Simulation summary

Compound  Space group  Case  Method  Remark  Result  experiment
NaW2O5(AsO4)  P212121  N on O's site  r2SCAN, against HSE06's band edges  -  classical capture barrier 0.02 eV  -
ScZn2  P-62m  -  r2SCAN  -  L* (CIELAB colour) 82; redness (a*) -3; b* 8; CIELAB chroma C* 9  -
C4H8Cl2NpO3  C2/c  -  r2SCAN+rVV10  -  highest lattice vibrational frequency 3140 cm-1; mean phonon frequency 1035 cm-1; Debye temperature θD from the average phonon frequency 1986 K; width of the widest forbidden frequency range between phonon bands 1545 cm-1; zero-point energy (ZPE) 192.6 meV/atom; cv at 298 K 0.485 J g⁻¹ K⁻¹  -
Na3NbF8  C2/c  -  r2SCAN  -  electron effective mass 18.00 m0  -
Hf4C3Br2  P-3m1  -  r2SCAN  -  shear modulus G 35 GPa; Young's modulus of elasticity 88 GPa  -
Ba2YFe3O8  P4/mmm  -2.25% biaxial strain in the (100) plane  PBEsol  -  magnetic moment per atom 0.74 μB per atom  -
NbMoSi4  C2/m  at 1.5 GPa  HSE06  -  lowest q = 0 optical phonon frequency ν_opt (minus sign if imaginary) 204.5 cm-1  -
CoNiAs  Amm2  -  r2SCAN  -  bulk modulus K 156 GPa  -
MgNi4In  F-43m  -  r2SCAN  -  Mg-site Vzz 0.00 ×10²¹ V/m²; Ni-site Vzz -3.22 ×10²¹ V/m²; quadrupole asymmetry parameter for nickel 0.00; magnitude of e²qQ/h at the Ni site 12.6 MHz; highest-frequency Ni NQR line 6.32 MHz; In-site Vzz 0.00 ×10²¹ V/m²  -
NdMo6Se8  R-3  -  r2SCAN  -  free-carrier plasma energy without interband screening 1.21 eV; lowest bare plasma energy over all polarisations 0.82 eV; lowest plasmon energy 19.89 eV; total solar absorptance of an opaque surface 60 %; luminous transmittance T_lum for a 10 nm thin film 30 %; width of the hyperbolic frequency range 0.00 eV  -
a-ZrO2–SiO2–Ta2O5 (49.4 mol% ZrO2, 35.6 mol% SiO2, 14.9 mol% Ta2O5)  -  -  r2SCAN  a learned potential made the glass  low-frequency dielectric constant 13.708  -
zinc-blende ZnPo  -  -  r2SCAN+rVV10  -  bulk modulus K 45 GPa  -
P-3m1 CaMg2As2(0001) on R-3m NaTmS2(0001)  -  -  r2SCAN+rVV10  -  separation work 0.52 J/m²; shortest nearest-neighbour distance across the interface 2.76 angstrom; interfacial dipole 2.02 eV  -
Ag6PuF12  R-3  -  HSE06  -  calculated band gap 0.00 eV  -
WSi2(001) on top of KAs(001)  -  -  r2SCAN+rVV10  -  shortest nearest-neighbour distance across the interface 3.23 angstrom; interfacial dipole 2.60 eV  -
TeAt  P-1  -  rVV10  doubtful: this method may have relaxed the cell to another structure than the given one  lowest q = 0 optical phonon frequency ν_opt (minus sign if imaginary) 12.95 cm-1  -
Sr3Ca3As4P2  P-62m  -  HSE06  -  calculated smallest valence-to-conduction band separation at the same k-point 1.69 eV; calculated band gap in the presence of spin-orbit coupling 0.67 eV  -
gamma-CuI  F-43m  at p = 0.5 GPa  PBEsol  -  lattice parameter a 5.918 angstrom; crystallographic density Dx 6.104 g/cm^3; average nearest-neighbor distance ⟨dNN⟩ 2.563 angstrom; shortest bond length from I to its first coordination sphere 2.563 angstrom; longest I bond length in the first coordination shell 2.563 angstrom; (V − V0)/V0 -0.942 %  CuI (marshite, cubic, F-43m) at ambient pressure: density = 5.68 g/cm³ (specific gravity); CuI (sphalerite, F-43m) at ambient pressure: a = 6.043 Å (298 K)
Lu2Ge2O7  C2/m  p-type carriers  r2SCAN + SOC  The holes are so heavy that they may hop rather than move in bands, which the calculation assumes  Seebeck coefficient (1e+18 cm⁻³ doping, 300 K) 746 uV/K; Seebeck coefficient (1e+19 cm⁻³ doping, 300 K) 548 uV/K; Seebeck coefficient (1e+20 cm⁻³ doping, 300 K) 351 uV/K; Seebeck coefficient (1e+21 cm⁻³ doping, 300 K) 161 uV/K  -
a-ZrO2–HfO2–Y2O3–TiO2 (51.9 mol% ZrO2, 32 mol% HfO2, 10.5 mol% Y2O3, 5.5 mol% TiO2)  -  -  r2SCAN+rVV10  a learned potential made the glass  dens. 6.622 g/cm^3; Young's modulus of elasticity 142.014 GPa; average cation CN 6.585; average nearest-neighbor bond length 2.153 angstrom; per-atom formation energy -3.711 eV per atom  -
BaAgSeF  P4/nmm  under uniaxial strain of +3% in the [100] direction  PBEsol  without LO-TO splitting  highest phonon wavenumber at q = 0 (without LO–TO splitting) 257 cm-1  -
CsTcF6  R-3m  biaxially strained by +3% in the (0001) plane, cell otherwise fixed  r2SCAN  -  average nearest-neighbor distance ⟨dNN⟩ 2.054 angstrom; shortest bond length from F to its first coordination sphere 1.879 angstrom; longest F bond length in the first coordination shell 1.879 angstrom  -
La6Sb3As2Se  C2/m  -  r2SCAN+rVV10  -  selenium 4p density of states at the Fermi energy per eV per selenium atom 0.033  -
Ca3In2N4  C2/c  -  HSE06  -  calculated smallest valence-to-conduction band separation at the same k-point 1.89 eV; calculated band gap in the presence of spin-orbit coupling 1.89 eV  -
CdNbO3F  P2_1/m  -  r2SCAN  -  Cd-site Vzz -11.5 ×10²¹ V/m²; quadrupole asymmetry parameter for cadmium 0.84; Nb-site Vzz 4.64 ×10²¹ V/m²; quadrupole asymmetry parameter for niobium 0.58; magnitude of e²qQ/h at the Nb site 35.9 MHz; highest-frequency Nb NQR line 5.82 MHz  -
BaPtAs2  Cm  -  r2SCAN+rVV10  -  total DOS at the Fermi energy calculated with SOC 0.11 per eV per atom  -
DyZn2  Imma  -  r2SCAN  -  real part of the dielectric function at 633 nm -6.7; optical dielectric constant (imaginary part, 633 nm) 13  -
Nb4MoSi3C8  P3m1  -  PET-OMat-S (machine-learned potential)  -  shear modulus (VRH average) 56.41 GPa; Young's modulus E in the Hill approximation 153.8 GPa; c11 288.1 GPa; c12 122.2 GPa; c13 124.1 GPa; c33 375.1 GPa  -
ordered In0.2Al0.8As0.8Sb0.2  I-4m2  biaxially strained by +0.8% in the (001) plane  HSE06  -  calculated direct band gap 1.623 eV; ΔE vs. the undeformed cell 0.958 meV/atom; average in-plane normal stress (+ tensile, − compressive) 0.822 GPa  -
LiTiSi2O6  C2/c  (110) surface, 12.6 Å film  MACE-MPA-0+D3(BJ) (machine-learned potential)  -  surface formation energy 0.89 J/m²  -
LiZn2F5  Cmcm  -  r2SCAN  -  energy above the ground-state hull 39 meV/atom; cohesive energy (E_coh) 3.81 eV per atom; crystallographic density Dx 3.99 g/cm^3  -
Ga2Se2S  Cm  -4.5% biaxial strain in the (100) plane, other dimensions held  TASK  -  calculated band gap 1.74 eV  -